hybrid DFT (HSE06) run on Zr3Hf2NbN6 (P3m1) finished: theoretical energy band gap = 0.00 eV
M06-SX run on Ag2CrS2F (P-3m1), spins parallel finished: theoretical energy band gap = 1.54 eV
GW (G0W0 from r2SCAN) run on tetradymite-type Bi2Te2Se finished: theoretical energy band gap = 0.76 eV [experiment: band gap 0.3 eV]
hybrid DFT (HSE06) run on Ag(BF4)F (C2/c) finished: theoretical energy band gap = 2.97 eV
DFT (r2SCAN) run on CaMgPd2Si2 (P-3m1), +0.5% uniaxial strain along [11-20] finished: theoretical energy band gap = 0.00 eV
r2SCAN+rVV10 run on Ga2TeSe2 (Cc) finished: theoretical energy band gap = 1.43 eV
HISS run on Sc2Y2GaP5 (R-3m) finished: theoretical energy band gap = 0.00 eV
DFT (PBEsol) run on LuAlTa2O8 (P2/m), on the lattice of ScAlTa2O8 finished: theoretical energy band gap = 2.29 eV
hybrid DFT (HSE06) run on C4H10O2SSn (Pnma) finished: theoretical energy band gap = 5.22 eV
rev-vdW-DF2 run on CuFeI4 (I-4) (remark: not the ground state) finished: theoretical energy band gap = 0.00 eV
r2SCAN+rVV10 run on Cs3Bi7Se12 (Cm) finished: theoretical energy band gap = 0.91 eV
DFT (r2SCAN) run on ZrMn6Ga2Sn4 (P6/mmm) finished: theoretical energy band gap = 0.00 eV
hybrid DFT (HSE06) run on Li2HoYTe4 (P2/m) (remark: 4f levels left out) finished: theoretical energy band gap = 1.03 eV
DFT (r2SCAN) run on Zr2Be4H3 (P6/mmm) finished: theoretical energy band gap = 0.00 eV
hybrid DFT (HSE06) run on KLaSe2 (R-3m) finished: theoretical energy band gap = 2.99 eV
HISS run on ordered Ga0.4Al0.6 (R-3m) finished: theoretical energy band gap = 0.00 eV
DFT (r2SCAN) run on BaAl2Ge2O8 (P21/c) finished: theoretical energy band gap = 4.78 eV
hybrid DFT (HSE06) run on ZnCd4S2Te3 (R3m) finished: theoretical energy band gap = 0.95 eV
hybrid DFT (HSE06) run on YHOSe (P21/m), (100) surface, 10.3 Å film finished: theoretical energy band gap = 3.23 eV
vdW-DF-cx run on In5GaAsPSb4 (Cm), +1% uniaxial strain along [100], other dimensions held finished: theoretical energy band gap = 0.00 eV
DFT (r2SCAN) run on ScZr2Ir (Immm) finished: theoretical energy band gap = 0.00 eV
hybrid DFT (HSE06) run on bismuth pentafluoride (I4/m) finished: theoretical energy band gap = 4.11 eV
GW (G0W0 from r2SCAN) run on sulfur (P3221), +1.5% biaxial strain in the (11-20) plane finished: theoretical energy band gap = 3.95 eV [experiment: unstrained S (native sulfur, Fddd): band gap 2.6 eV (approximate)]
DFT (r2SCAN) run on ZrTi2Nb2 (P2/c) finished: theoretical energy band gap = 0.00 eV
DFT (PBEsol) run on Sc2BiAsO6 (R3m) finished: theoretical energy band gap = 3.25 eV
HSEsol run on BeO (P42/mnm) finished: theoretical energy band gap = 8.94 eV [experiment: BeO (P63mc): band gap 10.4 eV]
GW (G0W0 from HSE06) run on KBe4As3 (P4/mmm) finished: theoretical energy band gap = 1.36 eV
hybrid DFT (HSE06) run on SrAu2F12 (P-4m2) finished: theoretical energy band gap = 3.90 eV
HSEsol run on Ca2TiSnO6 (Fm-3m), on the lattice of Pb2TiSnO6 finished: theoretical energy band gap = 4.62 eV
DFT (r2SCAN) run on ScZrRu (C2/m) finished: theoretical energy band gap = 0.00 eV
hybrid DFT (HSE06) run on NiP4O12 (C2/c) finished: theoretical energy band gap = 2.35 eV
N12-SX run on Sr3In (P4/mmm) finished: theoretical energy band gap = 0.00 eV